Calculated properties

r2SCAN with HSE06 band edges gives a Si interstitial (Siᵢ) in CaSrSi (Pnma) (in the growth limit that most favours this defect) a formation energy with Fermi level in mid gap of 1.70 eV.

r2SCAN+rVV10 with HSE06 band edges gives interstitial Cu in 2H-WS2 (P63/mmc) (in the growth that favours it most) a formation energy with Fermi level in mid gap of 1.25 eV.

r2SCAN with HSE06 band edges predicts that a N interstitial (Nᵢ) in TaSr₂N₃ (C2/c) (in the growth limit that most favours this defect) (remark: further charges may be stable) has a formation energy with Fermi level in mid gap of 1.93 eV.

r2SCAN+rVV10 with HSE06 band edges predicts that a Te interstitial (Teᵢ) in alpha-GeTe (in the growth limit that most favours this defect) has a formation energy with Fermi level in mid gap of 2.92 eV.

r2SCAN with HSE06 band edges gives an O-site vacancy (VO) in Pr₄Na₅Si₄O₁₆F (I4̄) (8g site at (0.2, 0.77, 0.05), under growth conditions most favorable to the defect) (remark: further charges may be stable) a formation energy with Fermi level in mid gap of -0.12 eV.

r2SCAN with HSE06 band edges gives N on S's site in SrCuSF (P4/nmm) (in the growth that favours it most) a formation energy with Fermi level in mid gap of 3.63 eV.

r2SCAN with HSE06 band edges predicts that a Mg substitutional on Sc (MgSc) in HfScCuS₄ (Imma) (in the growth limit that most favours this defect) has a formation energy with Fermi level in mid gap of 0.33 eV.

r2SCAN with HSE06 band edges predicts that a P-site vacancy (VP) in SnZnP₁₄ (Pnma) (8d site (0.14, 0.05, 0.12), growth conditions most favorable to the defect) (remark: further charges may be stable) has a formation energy with Fermi level in mid gap of 1.74 eV.

r2SCAN+rVV10 with HSE06 band edges predicts that H vacancy in C17H17ClN2O3 (P-1) (site 2i at 0.14 0.57 0.31, in equilibrium with the phases into which the crystal would decompose) (remark: further charges may be stable) has a formation energy with Fermi level in mid gap of 1.29 eV.

r2SCAN+rVV10 with HSE06 band edges predicts that Sb on Te's site in Cs2Te3 (Cmc21) (site 4a at 0 0.28 0.65, in the growth that favours it most) has a formation energy with Fermi level in mid gap of 0.47 eV.

r2SCAN with HSE06 band edges gives a Cl substitutional on O (ClO) in Bi₂Se₃O₁₀ (C2/c) (8f position, fractional coordinates 0.21, 0.4, 0.02, with the compound's decomposition products as reservoirs) a formation energy with Fermi level in mid gap of 2.72 eV.

r2SCAN with HSE06 band edges gives a Pm substitutional on Ca (PmCa) in Ti₂HfCaO₇ (P1̄) (Wyckoff 2i, x = 0.25, y = 0.5, z = 0.5, growth conditions giving the defect its lowest formation energy) (remark: further charges may be stable) a formation energy with Fermi level in mid gap of -1.70 eV.